trigonal F6HgInRb (P312) | SevenNet-0 (machine-learned potential) | unit-cell volume (9 atoms): 186.7 Å³
orthorhombic ordered PbZr0.5Ti0.5O3 (Pmm2) | MACE-MPA-0 (machine-learned potential) | unit-cell volume (10 atoms): 147.3 Å³ | volume per atom: 14.73 Å³
tetragonal AuCl2Cu (P4/mmm) | PBE (remark: doubtful) | unit-cell volume: 104.3 Å³ | number of atoms in the cell: 4
C13H10P4O5 (C2) | r²SCAN+D3(BJ) | unit-cell volume: 758.3 Å³ | number of atoms in the cell: 64
cubic CuLiTe (F-43m) | PET-OMat-S (machine-learned potential) | unit-cell volume: 243.1 Å³ | number of formula units Z: 4
CoNi2Cu3Zn3Al3 (Cmm2) | SG4 | unit-cell volume: 290.3 Å³ | number of formula units Z: 2
rhombohedral Cu3GeMg2 (R-3m) | PET-OMat-S (machine-learned potential) | unit-cell volume (hexagonal axes, 18 atoms): 270.2 Å³ | volume per atom: 15.01 Å³
LaYH2I4 (P-6m2) | r²SCAN+rVV10 | unit-cell volume: 225.9 Å³ | number of formula units Z: 1
rhombohedral Co2FeNi (R3m) | PET-OMat-S (machine-learned potential) | unit-cell volume (hexagonal axes, 12 atoms): 132.4 Å³
α-copper indium diselenide | MACE-MPA-0 (machine-learned potential) | unit-cell volume (Z = 4): 406.9 Å³ | volume per atom: 25.43 Å³
monoclinic B2HfIr2 (Cc) | r²SCAN | unit-cell volume (20 atoms): 239.4 Å³ | volume per atom: 11.97 Å³
Sr2CuO2Br (R-3m) | r²SCAN+rVV10 | unit-cell volume (hexagonal axes): 394.7 Å³ | number of atoms in the cell: 18
tetragonal Rh2TaV (P4/mmm) | HSE06 | unit-cell volume: 57.69 Å³ | number of formula units Z: 1
rhombohedral BLu (R-3m) | r²SCAN+rVV10 | unit-cell volume (hexagonal axes, 12 atoms): 184.0 Å³
tetragonal GeMn2Ni (P4/mmm) | r²SCAN | unit-cell volume: 52.32 Å³ | number of formula units Z: 1
beta1-AlCu3 | OFR2 | unit-cell volume (16 atoms): 191.5 Å³